First-principles data

| Crystal | Symmetry | Theory | Remark | Result |
|---|---|---|---|---|
| AgRhP$_{2}$S$_{6}$ | P$\bar{3}$1c, no. 163 | r2SCAN+rVV10 | - | unit cell volume 400.4 Å³; number of atoms in the cell 20; volume per atom 20.02 Å³ |
| W2Ti2S5Te3 | Cm | r2SCAN+D3(BJ) | - | conventional cell volume (24 atoms) 508.6 Å³ |
| LiBiSe$_{3}$ | R$\bar{3}$c, no. 167 | MACE-MPA-0 (machine-learned potential) | doubtful: it relaxed to a cell whose proportions differ from the given one's by over 8% | unit cell volume (hexagonal axes, Z = 6) 780.1 Å³ |
| MgInBr$_{3}$ | Pnma, no. 62 | HSE06 | - | unit cell volume 610.5 Å³; number of formula units Z 4 |
| Si7Ge5P16 | P1 | N12 | - | unit cell volume (28 atoms) 567.7 Å³ |
| B2 CoAl | - | RPBE | - | volume of the unit cell (Z = 1) 23.72 Å³; volume per atom 11.86 Å³ |
| LuLiSSe | R$\bar{3}$m, no. 166 | r2SCAN | - | volume of the conventional unit cell (hexagonal axes, 24 atoms) 510.3 Å³ |
| ordered Mg$_{0.5}$Zn$_{0.5}$S$_{0.75}$Se$_{0.25}$ | Pm, no. 6 | AM05 | - | unit-cell volume 175.0 Å³; number of atoms in the cell 8; volume per atom 21.87 Å³ |
| LuLaRu$_{6}$Si$_{4}$ | P6/mmm, no. 191 | r2SCAN | - | unit cell volume (Z = 1) 194.4 Å³; volume per atom 16.20 Å³ |
| LaPd$_{2}$F$_{11}$ | I4/mcm, no. 140 | r2SCAN | - | volume of the conventional unit cell 828.2 Å³; number of formula units Z 4; volume per atom 14.79 Å³ |
| lithium aluminum selenide (LiAlSe2) | Pna2_1, no. 33 | r2SCAN | - | unit cell volume 371.4 Å³; number of formula units Z 4; volume per atom 23.21 Å³ |
| ferroelectric LiNbO3 | R3c | LDA | - | conventional cell volume (hexagonal axes) 304.9 Å³; number of atoms in the cell 30 |